{"formula": "TaNbCo2Ge2", "sg": "P-4m2, tetragonal", "xc": "OFR2", "formation energy referenced to the F-43m phases of NbCoGe and TaCoGe [meV/atom]": -0.414}